Mn3Sn2Se2 (R-3m) by GGA-PBEsol => volume of the unit cell (hexagonal axes) 354.4 Å³, number of formula units Z 3
Si3Ge7 (Cm) by GFN1-xTB (tight binding) => volume of the unit cell 471.1 Å³, number of formula units Z 2, volume per atom 23.56 Å³
W3AlC2 (P63/mmc) by GGA-PBEsol => volume of the unit cell (Z = 2) 147.9 Å³
AsSn₂Te (R3̄m, no. 166) by r²SCAN => volume of the unit cell (hexagonal axes, Z = 3) 330.4 Å³
B2NP (Pmn21) by r2SCAN+D4 => volume of the unit cell 68.67 Å³, number of atoms in the cell 8
Al₃CuTi₂ (P6₃/mmc, no. 194) by GGA-PBEsol => volume of the unit cell (Z = 2) 178.3 Å³, volume per atom 14.86 Å³
Ca₂N (R3̄m, no. 166) by GGA-PBEsol => volume of the unit cell (hexagonal axes) 209.3 Å³, number of formula units Z 3, volume per atom 23.25 Å³
LuNbS4 (C2/c) by SevenNet-0 (machine-learned potential) => volume of the unit cell (24 atoms) 512.2 Å³, volume per atom 21.34 Å³